Computed values

| Compound | Space group | Theory | 450 nm reflectance [%] | 550 nm reflectance [%] | 633 nm reflectance [%] | 650 nm reflectance [%] |
|---|---|---|---|---|---|---|
| scandium hafnium silicide (ScHf2Si2) | P4/mbm | DFT-r2SCAN | 44 | 51 | 49 | 48 |